DFT results

Formula, Symmetry, Method, Theoretical gap of one spin [eV]
CsNi(CO3)2, C2/c, DFT-HSE06, 5.24
Os2KO8, P-1, DFT-HSE06, 4.48
Hf2SrF11, Ibam, DFT-HSE06, 9.27
Pt2Ni4O9, P-3c1, DFT-HSE06, 3.71